First-principles data

rhombohedral Bi3Mn2Sb3O14 in R-3m
functional: HSE06 hybrid DFT
maximum absolute local magnetic moment on Mn (atomic-sphere integration): 4.26 μB

rhombohedral Co3Sb4O6F6 in R3
functional: HSE06 hybrid DFT
maximum absolute local magnetic moment on Co (atomic-sphere integration): 2.64 μB

Ag3MnBr7 in Cm
functional: HSE06 hybrid DFT
maximum absolute local magnetic moment on Mn (atomic-sphere integration): 4.42 μB
maximum absolute local magnetic moment on Ag (atomic-sphere integration): 0.24 μB
maximum absolute local magnetic moment on Br (atomic-sphere integration): 0.17 μB

tetragonal Na2ScIrO6 in I4/m
functional: HSE06 hybrid DFT
maximum absolute local magnetic moment on Ir (atomic-sphere integration): 0.74 μB
maximum absolute local magnetic moment on O (atomic-sphere integration): 0.23 μB

orthorhombic barium cuprate in Cmcm
functional: HSE06 hybrid DFT
maximum absolute local magnetic moment on Cu (atomic-sphere integration): 0.64 μB
maximum absolute local magnetic moment on O (atomic-sphere integration): 0.19 μB

IrMoO6 in P21/c
functional: HSE06 hybrid DFT
maximum absolute local magnetic moment on Ir (atomic-sphere integration): 0.94 μB
maximum absolute local magnetic moment on O (atomic-sphere integration): 0.18 μB

Mn5Cr4O12 in P-1
functional: HSE06 hybrid DFT
maximum absolute local magnetic moment on Mn (atomic-sphere integration): 4.02 μB
maximum absolute local magnetic moment on Cr (atomic-sphere integration): 2.48 μB
maximum absolute local magnetic moment on O (atomic-sphere integration): 0.10 μB

monoclinic Ni4PtSe8 in C2/m
functional: HSE06 hybrid DFT
maximum absolute local magnetic moment on Ni (atomic-sphere integration): 1.05 μB
maximum absolute local magnetic moment on Se (atomic-sphere integration): 0.12 μB

monoclinic FeMoF5 in C2/c
functional: HSE06 hybrid DFT
maximum absolute local magnetic moment on Fe (atomic-sphere integration): 3.38 μB
maximum absolute local magnetic moment on Mo (atomic-sphere integration): 1.73 μB

Cs2TlMoBr6 in Fm-3m
functional: HSE06 hybrid DFT
maximum absolute local magnetic moment on Mo (atomic-sphere integration): 2.25 μB

monoclinic BaNi3(P2O7)2 in P2_1/c
functional: HSE06 hybrid DFT
maximum absolute local magnetic moment on Ni (atomic-sphere integration): 1.75 μB

orthorhombic Tl-2201 in Cmce
functional: HSE06 hybrid DFT
maximum absolute local magnetic moment on Cu (atomic-sphere integration): 0.65 μB

YFeF6 in R-3
functional: HSE06 hybrid DFT
maximum absolute local magnetic moment on Fe (atomic-sphere integration): 4.15 μB

Zn3Mn2Ta6O20 in P1
functional: HSE06 hybrid DFT
maximum absolute local magnetic moment on Mn (atomic-sphere integration): 4.19 μB

triclinic CaCo3V4O12 in P1
functional: HSE06 hybrid DFT
maximum absolute local magnetic moment on Co (atomic-sphere integration): 2.57 μB
maximum absolute local magnetic moment on V (atomic-sphere integration): 0.79 μB

monoclinic SrTi4O8 in C2/m
functional: HSE06 hybrid DFT
maximum absolute local magnetic moment on Ti (atomic-sphere integration): 0.67 μB

trigonal SrMnSnBr6 in P-31c
functional: HSE06 hybrid DFT
maximum absolute local magnetic moment on Mn (atomic-sphere integration): 4.56 μB

monoclinic Ca6AlCr3Si6O24 in C2/c
functional: HSE06 hybrid DFT
maximum absolute local magnetic moment on Cr (atomic-sphere integration): 2.47 μB

Rb2NaCrBr6 in Fm-3m
functional: HSE06 hybrid DFT
maximum absolute local magnetic moment on Cr (atomic-sphere integration): 2.90 μB

monoclinic Sr2BiHfO6 in P2_1/c
functional: HSE06 hybrid DFT
maximum absolute local magnetic moment on Bi (atomic-sphere integration): 0.14 μB
maximum absolute local magnetic moment on O (atomic-sphere integration): 0.13 μB

monoclinic CaVP4O12 in C2/c
functional: HSE06 hybrid DFT
maximum absolute local magnetic moment on V (atomic-sphere integration): 2.27 μB

Tl2CuCdBr6 in I4/m
functional: HSE06 hybrid DFT
maximum absolute local magnetic moment on Cu (atomic-sphere integration): 0.56 μB

monoclinic VP4O12 in P2_1
functional: HSE06 hybrid DFT
maximum absolute local magnetic moment on V (atomic-sphere integration): 0.80 μB

La3CoO6 in Cmc21
functional: HSE06 hybrid DFT
maximum absolute local magnetic moment on Co (atomic-sphere integration): 2.85 μB
maximum absolute local magnetic moment on O (atomic-sphere integration): 0.26 μB

monoclinic KNa2HfCl8 in P2/m
functional: HSE06 hybrid DFT
maximum absolute local magnetic moment on Cl (atomic-sphere integration): 0.33 μB

cubic Fr2NaMoCl6 in Fm-3m
functional: HSE06 hybrid DFT
maximum absolute local magnetic moment on Mo (atomic-sphere integration): 2.12 μB

monoclinic Ag3Ni3TeO8 in C2/m
functional: HSE06 hybrid DFT
maximum absolute local magnetic moment on Ni (atomic-sphere integration): 1.71 μB
maximum absolute local magnetic moment on O (atomic-sphere integration): 0.18 μB

rhombohedral MnIn2HfO6 in R3
functional: HSE06 hybrid DFT
maximum absolute local magnetic moment on Mn (atomic-sphere integration): 4.22 μB

monoclinic MnV5Cl12 in C2/m
functional: HSE06 hybrid DFT
maximum absolute local magnetic moment on Mn (atomic-sphere integration): 4.48 μB
maximum absolute local magnetic moment on V (atomic-sphere integration): 2.49 μB

K2RaPtO4 in I-4m2
functional: HSE06 hybrid DFT
maximum absolute local magnetic moment on Pt (atomic-sphere integration): 0.71 μB
maximum absolute local magnetic moment on O (atomic-sphere integration): 0.34 μB

orthorhombic ZnNiHfO4 in Imma
functional: HSE06 hybrid DFT
maximum absolute local magnetic moment on Ni (atomic-sphere integration): 1.71 μB

monoclinic Na2CuMnF8 in C2/m
functional: HSE06 hybrid DFT
maximum absolute local magnetic moment on Mn (atomic-sphere integration): 2.53 μB
maximum absolute local magnetic moment on Cu (atomic-sphere integration): 0.79 μB